composition	unit cell volume (measured) [Å³]
RhGe (FeSi type (B20), P213, 8 atoms per cell)	114.9